formula	space group	method	remark	result
CaAl	Pbcm	DFT-r2SCAN	-	hull distance 14 meV atom⁻¹; cohesive energy per atom 3.11 eV per atom; total density of states (TDOS) at EF 0.71 per eV per atom; band value of the electronic specific heat coefficient 3.34 mJ/(mol K²); mass density 2.15 g/cc
Sr3InO	P6_3/mmc	r²SCAN+rVV10	-	hull distance 21 meV atom⁻¹; cohesive energy per atom 3.74 eV per atom; total density of states (TDOS) at EF 0.41 per eV per atom; band value of the electronic specific heat coefficient 4.80 mJ/(mol K²); mass density 4.56 g/cc
DyPdSn	Pnma	DFT-r2SCAN	4f levels left out	hull distance 8 meV atom⁻¹; total density of states (TDOS) at EF 0.43 per eV per atom; band value of the electronic specific heat coefficient 3.06 mJ/(mol K²); mass density 9.80 g/cc; heat of formation with spin-orbit effects included -0.983 eV per atom
LaNpSn6	P4/mmm	DFT-r2SCAN	-	hull distance 0.0 meV atom⁻¹; cohesive energy per atom 3.95 eV per atom; total density of states (TDOS) at EF 0.61 per eV per atom; band value of the electronic specific heat coefficient 11.44 mJ/(mol K²); mass density 8.44 g/cc; heat of formation with spin-orbit effects included -0.446 eV per atom
Fr2InAmI6	Fm-3m	r²SCAN+rVV10	-	hull distance 39 meV atom⁻¹; total density of states (TDOS) at EF 0.42 per eV per atom; band value of the electronic specific heat coefficient 10.0 mJ/(mol K²); mass density 5.38 g/cc; heat of formation with spin-orbit effects included -1.330 eV per atom
YNi6As4	P-6m2	DFT-r2SCAN	-	hull distance 69 meV atom⁻¹; cohesive energy per atom 4.44 eV per atom; total density of states (TDOS) at EF 0.45 per eV per atom; band value of the electronic specific heat coefficient 11.7 mJ/(mol K²); mass density 8.16 g/cc
Mg3Ni2Sn	Fd-3m	DFT-r2SCAN	-	hull distance 0.0 meV atom⁻¹; cohesive energy per atom 3.17 eV per atom; total density of states (TDOS) at EF 0.48 per eV per atom; band value of the electronic specific heat coefficient 6.84 mJ/(mol K²); mass density 5.05 g/cc; heat of formation with spin-orbit effects included -0.218 eV per atom
Sc2IrGa2	P4/mbm	DFT-r2SCAN	-	hull distance 80 meV atom⁻¹; cohesive energy per atom 4.97 eV per atom; total density of states (TDOS) at EF 0.48 per eV per atom; band value of the electronic specific heat coefficient 5.65 mJ/(mol K²); mass density 8.08 g/cc; heat of formation with spin-orbit effects included -0.793 eV per atom
Pt2AuZn6	C2/m	DFT-r2SCAN	-	hull distance 49 meV atom⁻¹; cohesive energy per atom 2.99 eV per atom; total density of states (TDOS) at EF 0.24 per eV per atom; band value of the electronic specific heat coefficient 5.13 mJ/(mol K²); mass density 12.54 g/cc; heat of formation with spin-orbit effects included -0.358 eV per atom
AgPd4Te8	F-43m	r²SCAN+rVV10	-	hull distance 83 meV atom⁻¹; cohesive energy per atom 3.39 eV per atom; total density of states (TDOS) at EF 0.54 per eV per atom; band value of the electronic specific heat coefficient 16.5 mJ/(mol K²); mass density 7.23 g/cc; heat of formation with spin-orbit effects included -0.240 eV per atom
TiPd2Au2	P2_1/m	DFT-r2SCAN	-	hull distance 36 meV atom⁻¹; cohesive energy per atom 4.38 eV per atom; total density of states (TDOS) at EF 0.59 per eV per atom; band value of the electronic specific heat coefficient 6.95 mJ/(mol K²); mass density 13.66 g/cc; heat of formation with spin-orbit effects included -0.449 eV per atom
K6HfF12	R-3	DFT-r2SCAN	-	hull distance 74 meV atom⁻¹; cohesive energy per atom 4.12 eV per atom; total density of states (TDOS) at EF 0.69 per eV per atom; band value of the electronic specific heat coefficient 31.0 mJ/(mol K²); mass density 2.91 g/cc; heat of formation with spin-orbit effects included -2.959 eV per atom
La2RuAgIn	P2_1/m	DFT-r2SCAN	-	hull distance 44 meV atom⁻¹; cohesive energy per atom 4.28 eV per atom; total density of states (TDOS) at EF 0.59 per eV per atom; band value of the electronic specific heat coefficient 6.95 mJ/(mol K²); mass density 7.63 g/cc
VNi14Al	P4/mmm	DFT-r2SCAN	-	hull distance 34 meV atom⁻¹; cohesive energy per atom 4.73 eV per atom; total density of states (TDOS) at EF 1.08 per eV per atom; band value of the electronic specific heat coefficient 40.8 mJ/(mol K²); mass density 8.70 g/cc
Sc4AuC2S	P-6m2	DFT-r2SCAN	-	hull distance 19 meV atom⁻¹; cohesive energy per atom 5.84 eV per atom; total density of states (TDOS) at EF 0.29 per eV per atom; band value of the electronic specific heat coefficient 5.52 mJ/(mol K²); mass density 5.59 g/cc; heat of formation with spin-orbit effects included -1.125 eV per atom
BaAg2SbTe4	I222	r²SCAN+rVV10	-	hull distance 119 meV atom⁻¹; cohesive energy per atom 3.17 eV per atom; total density of states (TDOS) at EF 0.51 per eV per atom; band value of the electronic specific heat coefficient 9.60 mJ/(mol K²); mass density 6.10 g/cc; heat of formation with spin-orbit effects included -0.494 eV per atom
Sc2AgAl3	Fmmm	DFT-r2SCAN	-	hull distance 28 meV atom⁻¹; cohesive energy per atom 4.06 eV per atom; total density of states (TDOS) at EF 0.60 per eV per atom; band value of the electronic specific heat coefficient 8.46 mJ/(mol K²); mass density 4.16 g/cc
V2Fe3Si	P6_3/mmc	DFT-r2SCAN	-	hull distance 86 meV atom⁻¹; cohesive energy per atom 4.90 eV per atom; total density of states (TDOS) at EF 0.96 per eV per atom; band value of the electronic specific heat coefficient 13.56 mJ/(mol K²); mass density 6.81 g/cc
NaSr2	I4/mmm	DFT-r2SCAN	-	hull distance 18 meV atom⁻¹; cohesive energy per atom 1.54 eV per atom; total density of states (TDOS) at EF 0.75 per eV per atom; band value of the electronic specific heat coefficient 5.34 mJ/(mol K²); mass density 2.19 g/cc
Ta3W	Immm	DFT-r2SCAN	-	hull distance 0.0 meV atom⁻¹; cohesive energy per atom 8.02 eV per atom; total density of states (TDOS) at EF 0.86 per eV per atom; band value of the electronic specific heat coefficient 8.08 mJ/(mol K²); mass density 17.3 g/cc; heat of formation with spin-orbit effects included -0.062 eV per atom
SrCa4Mg	Pmma	DFT-r2SCAN	-	hull distance 45 meV atom⁻¹; cohesive energy per atom 1.96 eV per atom; total density of states (TDOS) at EF 0.98 per eV per atom; band value of the electronic specific heat coefficient 13.92 mJ/(mol K²); mass density 1.78 g/cc
La3Al3Ge2	Cmcm	DFT-r2SCAN	-	hull distance 68 meV atom⁻¹; cohesive energy per atom 4.48 eV per atom; total density of states (TDOS) at EF 0.57 per eV per atom; band value of the electronic specific heat coefficient 10.72 mJ/(mol K²); mass density 5.23 g/cc
SrPd4Sn12	Im-3	DFT-r2SCAN	-	hull distance 32 meV atom⁻¹; cohesive energy per atom 3.69 eV per atom; total density of states (TDOS) at EF 0.43 per eV per atom; band value of the electronic specific heat coefficient 17.3 mJ/(mol K²); mass density 7.55 g/cc; heat of formation with spin-orbit effects included -0.319 eV per atom
Y2Pt3AlGe4	P-4m2	DFT-r2SCAN	-	hull distance 79 meV atom⁻¹; cohesive energy per atom 5.33 eV per atom; total density of states (TDOS) at EF 0.20 per eV per atom; band value of the electronic specific heat coefficient 4.8 mJ/(mol K²); mass density 9.81 g/cc; heat of formation with spin-orbit effects included -0.881 eV per atom
BaAg10Zn2	Fmmm	DFT-r2SCAN	-	hull distance 18 meV atom⁻¹; cohesive energy per atom 2.68 eV per atom; total density of states (TDOS) at EF 0.31 per eV per atom; band value of the electronic specific heat coefficient 9.5 mJ/(mol K²); mass density 8.98 g/cc
SrAu4Ga4	P4_2/nmc	DFT-r2SCAN	-	hull distance 30 meV atom⁻¹; cohesive energy per atom 3.41 eV per atom; total density of states (TDOS) at EF 0.36 per eV per atom; band value of the electronic specific heat coefficient 7.65 mJ/(mol K²); mass density 10.54 g/cc; heat of formation with spin-orbit effects included -0.445 eV per atom
TaNb6Sb	Pm-3	DFT-r2SCAN	-	hull distance 0.0 meV atom⁻¹; cohesive energy per atom 6.34 eV per atom; total density of states (TDOS) at EF 0.44 per eV per atom; band value of the electronic specific heat coefficient 8.24 mJ/(mol K²); mass density 9.69 g/cc; heat of formation with spin-orbit effects included -0.202 eV per atom
Ba3SrCa5	P6_3/mcm	DFT-r2SCAN	-	hull distance 48 meV atom⁻¹; cohesive energy per atom 2.00 eV per atom; total density of states (TDOS) at EF 0.80 per eV per atom; band value of the electronic specific heat coefficient 17.10 mJ/(mol K²); mass density 2.51 g/cc
Cm6OsO12	R-3	DFT-r2SCAN	-	hull distance 0.0 meV atom⁻¹; cohesive energy per atom 6.47 eV per atom; total density of states (TDOS) at EF 0.67 per eV per atom; band value of the electronic specific heat coefficient 1.90 ×10⁻⁴ k_B/K per atom; mass density 11.21 g/cc; net magnetic moment 0.00 μB per formula unit
Sc4MgCuGa2	R-3m	DFT-r2SCAN	-	hull distance 23 meV atom⁻¹; cohesive energy per atom 3.87 eV per atom; total density of states (TDOS) at EF 0.68 per eV per atom; band value of the electronic specific heat coefficient 12.80 mJ/(mol K²); mass density 4.45 g/cc
Sc3FeGe3	C2/m	DFT-r2SCAN	-	hull distance 27 meV atom⁻¹; cohesive energy per atom 4.79 eV per atom; total density of states (TDOS) at EF 0.44 per eV per atom; band value of the electronic specific heat coefficient 7.28 mJ/(mol K²); mass density 5.40 g/cc
LaNiPdSb2	P4/nmm	DFT-r2SCAN	-	hull distance 0.0 meV atom⁻¹; cohesive energy per atom 4.43 eV per atom; total density of states (TDOS) at EF 0.34 per eV per atom; band value of the electronic specific heat coefficient 4.00 mJ/(mol K²); mass density 8.49 g/cc; heat of formation with spin-orbit effects included -0.876 eV per atom